Formula, Space group, System, Theory, Remark, Result
CsZnSb, P63/mmc, -, PBEsol, -, Debye temperature from elastic wave velocities 191.8 K
Fe₄AgAl₅, "P4/mmm, no. 123", -, r2SCAN, -, average Fe Bader charge -1.70 e; average Ag Bader charge -0.94 e; average Al Bader charge 1.55 e
BaCa₂MgRh, "P4/mmm, no. 123", -, r2SCAN, -, principal component of the electric field gradient at the rhodium site -7.23 ×10²¹ V/m²; Rh-site field-gradient asymmetry parameter 0.00
K₅Br₄F, "I4/mmm, no. 139", -, r2SCAN+rVV10 shifted to the HSE06 gap, -, refractive index extrapolated to infinite wavelength 1.58; electronic dielectric constant 2.49; index of refraction n for 589 nm light 1.60; long-wavelength refractive-index anisotropy 0.002; birefringence at 589 nm 0.002; V-number 41
Zr3Cu3Al2, P-62m, -, r2SCAN, -, formation energy from the elements -0.29 eV per atom
KTa₂Cl₁₁, "P1̄, no. 2", -, r2SCAN+rVV10, -, mean Bader basin volume V_Bader of K 20.9 Å3; mean Bader basin volume V_Bader of Ta 10.9 Å3; mean Bader basin volume V_Bader of Cl 30.0 Å3
Zr₂N, "P4₂/mnm, no. 136", "(1 0 0) facet, Zr termination above N", r2SCAN, -, scalar surface stress ½ Tr f (positive if tensile) 5.3 N/m
Cs3Tl2NpCl9, P-3m1, -, r2SCAN+rVV10, -, "electron density-of-states effective mass 9.5 mₑ; effective density of states in the conduction band at 300 K 7.3e+20 per cm³; splitting between the lowest CB and the next like-spin CB 0.00 eV; hole effective mass mh* 0.93 mₑ; m*_DOS,h 0.90 mₑ; effective density of states in the valence band at 300 K 2.1e+19 per cm³"
Tl₂CdF₄, "I4/mmm, no. 139", -, r2SCAN, -, "valence-band hole effective mass within the ab plane 2.1 mₑ; c-axis hole mass mh,c 1.8 mₑ"
Mn₂FeSi, "F4̄3m, no. 216", -, r2SCAN, "not the ground state; doubtful: the run may have ended in a false, metastable or unconverged electronic or spin state", lowest ω_opt(Γ) (< 0 if imaginary) 194.8 cm-1
La₆P₂TeS₃, "C2/m, no. 12", -, r2SCAN+rVV10, -, width of the hyperbolic region 0.00 eV; interband ε2 averaged over 800–2500 nm 7.4
Zr8Rh3Ag, P4/mmm, -, r2SCAN, -, interband part of Im ε(ω) at a photon energy of 3 eV 15; interband part of Im ε(ω) at a photon energy of 5 eV 9.9
PdSn, Pnma, -, PET-MAD-S 1.6 (machine-learned potential), -, lowest ω_opt(Γ) (< 0 if imaginary) 70.68 cm-1
MnS₂, "Pnnm, no. 58", -, r2SCAN, -, g(EF) 0.24 per eV per atom
Sc₂GaSn₃, "I4₁/amd, no. 141", "(0 0 1) facet, thickness t = 15.1 Å", HSE06, -, mean density of states in a window of roughly ±0.2 eV centred on EF 0.415 states/eV per atom
Ba₂ZnGe, "P2₁/m, no. 11", -, r2SCAN, -, shortest Zn–Ge bond length 2.73 Å; shortest Ba–Ge bond length 3.42 Å
Au₅As, "P4/mmm, no. 123", -, r2SCAN, -, reflectance (λ = 450 nm) 54 %; reflectance (λ = 550 nm) 69 %; reflectance (λ = 633 nm) 76 %; reflectance (λ = 650 nm) 78 %
V2WSi2, P4/mbm, -, r2SCAN, -, "plasma frequency 3.78 eV; vF,rms 3.30 ×10⁵ m/s; ρ·λ 12.2 ×10⁻¹⁶ Ω m²; ωp,min 3.05 eV; largest intraband plasma frequency 4.09 eV; product of bulk resistivity and mean free path (ρ0λ) along the optimal axis 10.3 ×10⁻¹⁶ Ω m²"
Ba2PdTiO6, Fm-3m, electrons, r2SCAN+SOC, "The undoped crystal's own electrons and holes change the coefficient by 10 μV/K or more up to 10¹⁸ per cm³ at 600 K and up to 10¹⁹ at 900 K, and the second set's often at heavier doping and lower temperature too. Those values hang on the gap, and on giving electrons and holes the same relaxation time. r2SCAN usually makes a gap too narrow. HSE06 gives these bands a gap of 2.05 eV", S at carrier concentration 1e+18 cm⁻³ and T = 900 K -439 uV/K; S at carrier concentration 1e+19 cm⁻³ and T = 900 K -460 uV/K; S at carrier concentration 1e+20 cm⁻³ and T = 900 K -315 uV/K; S at carrier concentration 1e+21 cm⁻³ and T = 900 K -125 uV/K
MnSc₂CrO₆, "P2₁/c, no. 14", -, r2SCAN+U, without LO-TO splitting, top zone-centre optical mode 684 cm-1
GaAs, F-43m, "Mo migration by the interstitial mechanism, zinc-blende, charge 0", HSE06, "If the spin changes on the way, to 4 unpaired electrons, the barrier in r2SCAN could be as low as 1.26 eV; If the spin changes on the way, to 4 unpaired electrons, the barrier in HSE06 could be as low as 1.27 eV; If the spin changes on the way, to 2 unpaired electrons, the barrier in r2SCAN in the smaller cell could be as low as 1.69 eV", migration barrier for 3D percolation 2.16 eV
Ba₂Ga₃Si, "Fmmm, no. 69", -, r2SCAN, -, CIELAB lightness 70; CIELAB a* 5; yellowness (b*) 1; CIELAB chroma C* 5
Y2Rh5InB2, P4/mbm, -, r2SCAN, -, principal component of the electric field gradient at the yttrium site 8.17 ×10²¹ V/m²; Y-site field-gradient asymmetry parameter 0.44; principal component of the electric field gradient at the indium site 9.64 ×10²¹ V/m²; In-site field-gradient asymmetry parameter 0.00; magnitude of CQ(In) 180 MHz; highest-frequency In NQR line 30.0 MHz
NaBaPS4, P21/m, -, derived from diffusion Monte Carlo on cohesion (with LDA's fixed nodes) and from the RPA on formation and cohesion (on r2SCAN's orbitals), -, amount by which the random phase approximation underestimates the cohesive energy 0.11 eV per atom